At the r2SCAN level, NdRhIn (P-62m) (remark: 4f levels left out) shows a calculated energy band gap of 0.00 eV.
At the r2SCAN+rVV10 level, triclinic C<sub>8</sub>H<sub>24</sub>Cl<sub>2</sub>CuN<sub>4</sub>O<sub>8</sub> (P-1) shows a stiffness matrix element C<sub>11</sub> of 25.2 GPa, a stiffness matrix element C<sub>12</sub> of 13.5 GPa, a stiffness matrix element C<sub>13</sub> of 9.1 GPa, a stiffness matrix element C<sub>22</sub> of 36.8 GPa, a stiffness matrix element C<sub>23</sub> of 11.9 GPa and a stiffness matrix element C<sub>33</sub> of 18.1 GPa.
At the r2SCAN level, the (01-12) surface of FeCo3Si4 (R3) (ending in Si over CoSi and Co and, on the other side, ending in Si over CoSi and Fe) shows a surface energy averaged over both terminations of 2.11 J/m2 and a mean direction-averaged surface stress (tensile positive) of 2.7 N/m.
At the r2SCAN level, the rhombohedral Se<sub>2</sub>Y<sub>3</sub>(11-20) surface (R-3m) (3.9 Å film) shows a density of states N(E) averaged over approximately E<sub>F</sub> ± 0.2 eV of 1.348 states/eV per atom.